{"formula": "BaZnSi2O6", "sg": "#15", "xc": "r2SCAN", "density-of-states mass of the electrons [mₑ]": 0.42, "electron mass in the lightest direction [mₑ]": 0.40, "electron mass in the heaviest direction [mₑ]": 0.45, "electrons' distance to the next band at their edge [eV]": 1.98, "density-of-states mass of the holes [mₑ]": 5.19, "hole mass in the lightest direction [mₑ]": 2.57}
{"formula": "Cu3TaTe4", "sg": "P-43m", "xc": "r2SCAN+rVV10", "density-of-states mass of the electrons [mₑ]": 2.35, "electron mass in the lightest direction [mₑ]": 1.00, "electron mass in the heaviest direction [mₑ]": 1.00, "electrons' distance to the next band at their edge [eV]": 0.52, "density-of-states mass of the holes [mₑ]": 1.19, "hole mass in the lightest direction [mₑ]": 0.57}
{"formula": "barium cyanamide", "sg": "#166", "xc": "r2SCAN", "density-of-states mass of the electrons [mₑ]": 0.587, "electron mass in the lightest direction [mₑ]": 0.585, "electron mass in the heaviest direction [mₑ]": 0.61, "least vertical distance from the electrons' band to the next, near its edge [eV]": 2.81, "density-of-states mass of the holes [mₑ]": 5.289, "hole mass in the lightest direction [mₑ]": 0.83}
{"formula": "spinel cadmium aluminum selenide", "xc": "r2SCAN+rVV10", "density-of-states mass of the electrons [mₑ]": 0.13, "electron mass in the lightest direction [mₑ]": 0.14, "electron mass in the heaviest direction [mₑ]": 0.14, "electrons' distance to the next band at their edge [eV]": 0.14, "density-of-states mass of the holes [mₑ]": 5.07, "hole mass in the lightest direction [mₑ]": 0.62}
{"formula": "Sn2SiS4", "sg": "C2/c", "xc": "r2SCAN+rVV10", "density-of-states mass of the electrons [mₑ]": 0.99, "electron mass in the lightest direction [mₑ]": 0.37, "electron mass in the heaviest direction [mₑ]": 1.24, "electrons' distance to the next band at their edge [eV]": 0.97, "density-of-states mass of the holes [mₑ]": 1.80, "hole mass in the lightest direction [mₑ]": 1.01}
{"formula": "FeRuP8", "sg": "#5", "xc": "r2SCAN", "density-of-states mass of the electrons [mₑ]": 1.196, "electron mass in the lightest direction [mₑ]": 0.49, "electron mass in the heaviest direction [mₑ]": 6.64, "electrons' distance to the next band at their edge [eV]": 0.35, "density-of-states mass of the holes [mₑ]": 1.339, "hole mass in the lightest direction [mₑ]": 0.186}
{"formula": "Mg4O3(CN2)", "sg": "#166", "xc": "r2SCAN", "density-of-states mass of the electrons [mₑ]": 3.46, "electron mass in the lightest direction [mₑ]": 1.12, "electron mass in the heaviest direction [mₑ]": 6.67, "electrons' distance to the next band at their edge [eV]": 2.81, "density-of-states mass of the holes [mₑ]": 5.45, "hole mass in the lightest direction [mₑ]": 1.83}
{"formula": "Li9Ag3Sb4", "sg": "#215", "xc": "r2SCAN", "density-of-states mass of the electrons [mₑ]": 1.39, "electron mass in the lightest direction [mₑ]": 0.61, "electron mass in the heaviest direction [mₑ]": 0.61, "electrons' distance to the next band at their edge [eV]": 0.07, "density-of-states mass of the holes [mₑ]": 1.96, "hole mass in the lightest direction [mₑ]": 0.29}
{"formula": "TlCrSnS4", "sg": "#10", "xc": "r2SCAN+rVV10", "density-of-states mass of the electrons [mₑ]": 2.10, "electron mass in the lightest direction [mₑ]": 0.49, "electrons' distance to the next band at their edge [eV]": 0.95, "density-of-states mass of the holes [mₑ]": 0.80, "hole mass in the lightest direction [mₑ]": 0.25, "hole mass in the heaviest direction [mₑ]": 1.51}
{"formula": "LiCaSb", "sg": "#62", "xc": "r2SCAN+rVV10", "density-of-states mass of the electrons [mₑ]": 0.89, "electron mass in the lightest direction [mₑ]": 0.25, "electron mass in the heaviest direction [mₑ]": 1.07, "electrons' distance to the next band at their edge [eV]": 0.59, "density-of-states mass of the holes [mₑ]": 0.35, "hole mass in the lightest direction [mₑ]": 0.15}
{"formula": "cubic perovskite thallium manganese chloride", "xc": "r2SCAN+rVV10", "density-of-states mass of the electrons [mₑ]": 2.74, "electron mass in the lightest direction [mₑ]": 1.25, "electron mass in the heaviest direction [mₑ]": 1.25, "electrons' distance to the next band at their edge [eV]": 0.28, "density-of-states mass of the holes [mₑ]": 13.66, "hole mass in the lightest direction [mₑ]": 2.56}
{"formula": "tolovkite (IrSbS)", "sg": "#198", "xc": "r2SCAN+rVV10", "density-of-states mass of the electrons [mₑ]": 6.59, "electron mass in the lightest direction [mₑ]": 1.60, "electron mass in the heaviest direction [mₑ]": 1.60, "electrons' distance to the next band at their edge [eV]": 0.30, "density-of-states mass of the holes [mₑ]": 2.81, "hole mass in the lightest direction [mₑ]": 0.54}
{"formula": "NiAs-type barium monoxide", "sg": "#194", "xc": "r2SCAN", "density-of-states mass of the electrons [mₑ]": 0.58, "electron mass in the lightest direction [mₑ]": 0.38, "electron mass in the heaviest direction [mₑ]": 0.69, "electrons' distance to the next band at their edge [eV]": 1.81, "density-of-states mass of the holes [mₑ]": 2.58, "hole mass in the lightest direction [mₑ]": 1.60, "experimental value": "BaO (phase not stated): electron mass 0.86 m_e (500 to 700 K, polaron, Hall mobility)"}
{"formula": "Rb2TeSe2", "sg": "Cmc21", "xc": "r2SCAN+rVV10", "density-of-states mass of the electrons [mₑ]": 1.55, "electron mass in the lightest direction [mₑ]": 0.28, "electron mass in the heaviest direction [mₑ]": 24.99, "electrons' distance to the next band at their edge [eV]": 0.39, "density-of-states mass of the holes [mₑ]": 1.96, "hole mass in the lightest direction [mₑ]": 1.00}
{"formula": "copper zinc silicon selenide", "sg": "#82", "xc": "r2SCAN", "density-of-states mass of the electrons [mₑ]": 0.14, "electron mass in the lightest direction [mₑ]": 0.15, "electron mass in the heaviest direction [mₑ]": 0.15, "electrons' distance to the next band at their edge [eV]": 0.91, "density-of-states mass of the holes [mₑ]": 1.51, "hole mass in the lightest direction [mₑ]": 0.79}
{"formula": "Al2Ge2Te5", "sg": "#164", "xc": "r2SCAN+rVV10", "density-of-states mass of the electrons [mₑ]": 0.65, "electron mass in the lightest direction [mₑ]": 0.25, "electron mass in the heaviest direction [mₑ]": 0.33, "electrons' distance to the next band at their edge [eV]": 0.59, "density-of-states mass of the holes [mₑ]": 2.43, "hole mass in the lightest direction [mₑ]": 0.47}
{"formula": "Tl5SbO5", "sg": "Cmc21", "xc": "r2SCAN", "density-of-states mass of the electrons [mₑ]": 0.95, "electron mass in the lightest direction [mₑ]": 0.66, "electron mass in the heaviest direction [mₑ]": 1.64, "electrons' distance to the next band at their edge [eV]": 0.39, "density-of-states mass of the holes [mₑ]": 3.00, "hole mass in the lightest direction [mₑ]": 1.67}
{"formula": "Tl2MgSe2", "sg": "#115", "xc": "r2SCAN+rVV10", "density-of-states mass of the electrons [mₑ]": 0.80, "electron mass in the lightest direction [mₑ]": 0.27, "electron mass in the heaviest direction [mₑ]": 0.38, "electrons' distance to the next band at their edge [eV]": 1.32, "density-of-states mass of the holes [mₑ]": 1.47, "hole mass in the lightest direction [mₑ]": 0.40}
{"formula": "CaC2-type barium peroxide", "xc": "r2SCAN", "density-of-states mass of the electrons [mₑ]": 0.66, "electron mass in the lightest direction [mₑ]": 0.44, "electron mass in the heaviest direction [mₑ]": 1.56, "electrons' distance to the next band at their edge [eV]": 2.29, "density-of-states mass of the holes [mₑ]": 6.21, "hole mass in the lightest direction [mₑ]": 1.48}
{"formula": "NbS2Cl2", "sg": "C2/m", "xc": "r2SCAN+rVV10", "density-of-states mass of the electrons [mₑ]": 2.95, "electron mass in the lightest direction [mₑ]": 1.30, "electron mass in the heaviest direction [mₑ]": 3.08, "electrons' distance to the next band at their edge [eV]": 0.65, "density-of-states mass of the holes [mₑ]": 4.06, "hole mass in the lightest direction [mₑ]": 1.00}
{"formula": "ordered In1.5Al0.5O3", "sg": "#146", "xc": "r2SCAN", "density-of-states mass of the electrons [mₑ]": 0.24, "electron mass in the lightest direction [mₑ]": 0.24, "electron mass in the heaviest direction [mₑ]": 0.25, "electrons' distance to the next band at their edge [eV]": 3.50, "density-of-states mass of the holes [mₑ]": 12.89, "hole mass in the lightest direction [mₑ]": 2.58}
{"formula": "SnO", "sg": "C2/c", "xc": "r2SCAN", "density-of-states mass of the electrons [mₑ]": 0.40, "electron mass in the lightest direction [mₑ]": 0.20, "electron mass in the heaviest direction [mₑ]": 0.75, "electrons' distance to the next band at their edge [eV]": 0.43, "density-of-states mass of the holes [mₑ]": 0.66, "hole mass in the lightest direction [mₑ]": 0.27}
{"formula": "MgAl2Te2S2", "sg": "#166", "xc": "r2SCAN+rVV10", "density-of-states mass of the electrons [mₑ]": 1.70, "electron mass in the lightest direction [mₑ]": 0.27, "electron mass in the heaviest direction [mₑ]": 1.75, "electrons' distance to the next band at their edge [eV]": 0.20, "density-of-states mass of the holes [mₑ]": 1.72, "hole mass in the lightest direction [mₑ]": 0.64}
{"formula": "ZrGeTe3Se", "sg": "Pnma", "xc": "r2SCAN+rVV10", "density-of-states mass of the electrons [mₑ]": 1.87, "electron mass in the lightest direction [mₑ]": 0.38, "electron mass in the heaviest direction [mₑ]": 2.97, "electrons' distance to the next band at their edge [eV]": 0.00, "density-of-states mass of the holes [mₑ]": 0.47, "hole mass in the lightest direction [mₑ]": 0.33}
{"formula": "beta-hafnium nitride bromide", "sg": "#166", "xc": "r2SCAN+D4", "density-of-states mass of the electrons [mₑ]": 3.01, "electrons' least distance to the next band, among the states near their edge [eV]": 1.27, "electron mass in the lightest direction [mₑ]": 0.60, "electron mass in the heaviest direction [mₑ]": 38.64, "electrons' distance to the next band at their edge [eV]": 1.30, "density-of-states mass of the holes [mₑ]": 1.72}
{"formula": "LiI3", "sg": "#84", "xc": "r2SCAN+D4", "density-of-states mass of the electrons [mₑ]": 4.40, "electrons' least distance to the next band, among the states near their edge [eV]": 0.03, "electron mass in the lightest direction [mₑ]": 0.27, "electron mass in the heaviest direction [mₑ]": 8.85, "electrons' distance to the next band at their edge [eV]": 0.67, "density-of-states mass of the holes [mₑ]": 1.59}
{"formula": "LaI5", "sg": "#11", "xc": "r2SCAN+rVV10", "density-of-states mass of the electrons [mₑ]": 3.21, "electron mass in the lightest direction [mₑ]": 0.57, "electron mass in the heaviest direction [mₑ]": 22.17, "electrons' distance to the next band at their edge [eV]": 1.34, "density-of-states mass of the holes [mₑ]": 1.28, "hole mass in the lightest direction [mₑ]": 0.33}
{"formula": "ordered Ba0.5Sr0.5S", "sg": "#166", "xc": "r2SCAN", "density-of-states mass of the electrons [mₑ]": 1.08, "electron mass in the lightest direction [mₑ]": 0.44, "electron mass in the heaviest direction [mₑ]": 0.45, "electrons' distance to the next band at their edge [eV]": 3.26, "density-of-states mass of the holes [mₑ]": 1.76, "hole mass in the lightest direction [mₑ]": 0.96}
{"formula": "NaMgP", "sg": "#62", "xc": "r2SCAN", "density-of-states mass of the electrons [mₑ]": 0.24, "electron mass in the lightest direction [mₑ]": 0.24, "electron mass in the heaviest direction [mₑ]": 0.25, "electrons' distance to the next band at their edge [eV]": 0.40, "density-of-states mass of the holes [mₑ]": 2.24, "hole mass in the lightest direction [mₑ]": 0.78}
{"formula": "Tl2CdHfSe4", "sg": "#15", "xc": "r2SCAN+rVV10", "density-of-states mass of the electrons [mₑ]": 1.11, "electron mass in the lightest direction [mₑ]": 0.32, "electron mass in the heaviest direction [mₑ]": 3.21, "electrons' distance to the next band at their edge [eV]": 0.63, "density-of-states mass of the holes [mₑ]": 0.32, "hole mass in the lightest direction [mₑ]": 0.13}
{"formula": "chalcostibite-type copper antimony diselenide", "xc": "r2SCAN+rVV10", "density-of-states mass of the electrons [mₑ]": 1.38, "electron mass in the lightest direction [mₑ]": 0.35, "electron mass in the heaviest direction [mₑ]": 0.73, "electrons' distance to the next band at their edge [eV]": 0.00, "density-of-states mass of the holes [mₑ]": 3.12, "hole mass in the lightest direction [mₑ]": 1.45}
{"formula": "orthorhombic MgSiN2", "sg": "Pna21", "xc": "r2SCAN", "density-of-states mass of the electrons [mₑ]": 0.36, "electron mass in the lightest direction [mₑ]": 0.36, "electron mass in the heaviest direction [mₑ]": 0.38, "electrons' distance to the next band at their edge [eV]": 1.27, "density-of-states mass of the holes [mₑ]": 3.15, "hole mass in the lightest direction [mₑ]": 0.95}